Computed values

r2SCAN+rVV10 run on Pd(001) on top of TaN-terminated TaN(10−11) (tungsten carbide type) (remark: this method failed its lab check) finished: work of interfacial separation per unit area = 3.86 J/m², interfacial work of adhesion (bounded above by 2γ of the metal) = 3.86 J/m², contact angle = 33 deg
r2SCAN+rVV10 run on Sb2Te3(0001)/SrMg2N2(0001) interface finished: interface separation energy = 0.50 J/m², shortest distance across the interface = 3.01 angstrom, interface dipole potential step ΔV = 0.68 eV
r2SCAN+rVV10 run on Ti5Si3(10-10)/BaZnF4(010) interface (remark: this method failed a lab check: work of separation) finished: interface separation energy = 1.31 J/m²
r2SCAN+rVV10 run on ScCl3(0001)/Ge2Sb2Te5(0001) interface finished: interface separation energy = 0.177 J/m², shortest distance across the interface = 3.64 angstrom, interface dipole potential step ΔV = 0.00815 eV
r2SCAN+rVV10 run on InP(110)/BaSrTi2O6(110) [perovskite (100)] interface finished: interface separation energy = 0.75 J/m², shortest distance across the interface = 2.23 angstrom, interface dipole potential step ΔV = 0.18 eV
r2SCAN+rVV10 run on ZrRu(110)/SrSi6N8(100) interface (remark: this method failed a lab check: work of separation) finished: interface separation energy = 3.07 J/m²
r2SCAN+rVV10 run on Mo(110)/Hf(10-10) interface, fit 4 finished: interface separation energy = 4.77 J/m², shortest distance across the interface = 2.68 angstrom, V_CPD = 0.869 eV
r2SCAN+rVV10 run on Pnma GeSe(100) on Pmn21 Cu2ZnSiS4(010) finished: interface separation energy = 0.34 J/m², shortest distance across the interface = 2.44 angstrom, interface dipole potential step ΔV = -0.31 eV
r2SCAN+rVV10 run on Fd-3m LuRh2(100) on Cmcm ZrSi2(010) finished: interface separation energy = 4.82 J/m², shortest distance across the interface = 2.32 angstrom, V_CPD = -1.01 eV
r2SCAN+rVV10 run on NaMgF3(010)/Bi2TeO5(100) interface finished: interface separation energy = 0.805 J/m², shortest distance across the interface = 2.12 angstrom, interface dipole potential step ΔV = 0.426 eV
r2SCAN+rVV10 run on hexagonal NbN(10-10)/Y2Ge2O7(100) interface (remark: this method failed a lab check: work of separation) finished: interface separation energy = 1.12 J/m²
r2SCAN+rVV10 run on Fm-3m CaS(100) on F-43m AlAs(100) finished: interface separation energy = 0.946 J/m², shortest distance across the interface = 2.38 angstrom, interface dipole potential step ΔV = -1.97 eV
r2SCAN+rVV10 run on Fe3Al2Si4(001)/Ba2PbO4(112) interface (remark: this method failed a lab check: work of separation) finished: interface separation energy = 3.03 J/m²
r2SCAN+rVV10 run on WSi2(001)/Ta2C(10-10) interface, fit 4 finished: interface separation energy = 5.07 J/m², shortest distance across the interface = 2.52 angstrom, V_CPD = 0.278 eV
r2SCAN+rVV10 run on R-3m Bi2Te3(0001) on Fm-3m MgO(100) finished: interface separation energy = 0.32 J/m², shortest distance across the interface = 3.42 angstrom, interface dipole potential step ΔV = 0.05 eV
r2SCAN+rVV10 run on P42/mnm GeO2(100) on P4mm BaTiO3(100) finished: interface separation energy = 1.07 J/m², shortest distance across the interface = 1.81 angstrom, interface dipole potential step ΔV = 1.27 eV